r2SCAN gives orthorhombic In3Zr2Mg3 in Pmmm, No. 47 a bulk modulus K of 76 GPa.

r2SCAN predicts that Tl3V5O14 in P31m has a bulk modulus K of 44 GPa.